Computed values

Calculations on Cs8Cd7In8RuF48 (Cm) with r²SCAN yield a cell volume V (Z = 2) of 2586 Å³.
Calculations on Na2TiF6 (P-3m1) with GGA-PBE yield a cell volume V (9 atoms) of 119.8 Å³ and a volume per atom of 13.31 Å³.
Calculations on tetragonal MgAg5Zn2 (I4/mmm) with r²SCAN yield a cell volume V (Z = 2) of 264.9 Å³.
With HSE, we obtain for Rb3Mo2N5 (R-3c) a cell volume V (hexagonal axes, 180 atoms) of 3665 Å³.
With GGA-PBEsol, we obtain for Hf2Ru3Ni (R-3m) a cell volume V (hexagonal axes, Z = 3) of 273.9 Å³.
Calculations on Nb3ZrSi2Sn2 (P-6m2) with r²SCAN yield a cell volume V (Z = 2) of 317.6 Å³ and a volume per atom of 19.85 Å³.
With PBEsol+D3(BJ), we obtain for MgZn3Se4 (P3m1) a cell volume V of 185.3 Å³ and a number of formula units Z of 1.
Calculations on YbPd3B2 (P6/mmm) with GGA-PBEsol yield a cell volume V of 81.31 Å³, a number of atoms in the cell of 6 and a volume per atom of 13.55 Å³.
Calculations on triclinic TlGa31O48 (P1) with r2SCANh yield a cell volume V (Z = 1) of 752.8 Å³.
Calculations on Ge9Si (I-4) with PET-OMAD-S (machine-learned potential) yield a cell volume V of 449.1 Å³ and a number of atoms in the cell of 20.
Calculations on orthorhombic NaLaSn (Pnma) with r²SCAN yield a cell volume V of 374.5 Å³, a number of atoms in the cell of 12 and a volume per atom of 31.21 Å³.
With r²SCAN, we obtain for tetragonal Sr2ZrTiO6 (P4/mmm) a cell volume V of 131.3 Å³ and a number of formula units Z of 1.
Calculations on cubic Ac2InTe (Fm-3m) with r2SCAN+rVV10 yield a cell volume V (Z = 4) of 549.8 Å³ and a volume per atom of 34.36 Å³.
With GGA-PBEsol, we obtain for monoclinic La2NSeF (C2/m) a cell volume V (20 atoms) of 428.8 Å³.
Calculations on monoclinic InGaS2Se (Cm) with PET-OMat-S (machine-learned potential) yield a cell volume V (Z = 2) of 262.5 Å³.
With PET-OMAD-S (machine-learned potential), we obtain for tetragonal SrPtGa3 (I4mm) a cell volume V (10 atoms) of 200.7 Å³.